First-principles data

[PET-MAD-S 1.6 (machine-learned potential)] TiTaNb₂N₄ in P3m1: cell volume V (8 atoms) = 82.89 Å³
[SevenNet-0 (machine-learned potential)] MgTaCo₄Ga₂ in P4/mmm: cell volume V = 102.5 Å³, number of formula units Z = 1, volume per atom = 12.81 Å³